Simulation summary

Sc4Al3InO12 (P-1) by GGA-PBEsol => volume of the conventional unit cell 198.6 Å³, number of formula units Z 1
C32H30Ag2N4O8 (P-1) by r2SCAN+rVV10 => volume of the conventional unit cell (76 atoms) 687.8 Å³
ZnPdO2 (P42/mmc, No. 131) by r²SCAN => volume of the conventional unit cell 98.08 Å³, number of atoms in the cell 8
RbScGaF7 (Immm) by r²SCAN => volume of the conventional unit cell (Z = 4) 538.3 Å³, volume per atom 13.46 Å³
P3Sb (Pm, No. 6) by GGA-PBEsol => volume of the conventional unit cell 80.15 Å³, number of formula units Z 1, volume per atom 20.04 Å³
LiCuVF6 (P312, No. 149) by CHGNet 0.3.0 (machine-learned potential) => volume of the conventional unit cell 99.50 Å³, number of atoms in the cell 9
Ti2AgCd (P4mm, No. 99) by r²SCAN => volume of the conventional unit cell (4 atoms) 71.48 Å³
La2Sc2HfZrPt4 (C222, No. 21) by SevenNet-0 (machine-learned potential) (remark: doubtful: it relaxed to a cell whose proportions differ from the given one's by over 8%) => volume of the conventional unit cell 478.0 Å³, number of formula units Z 2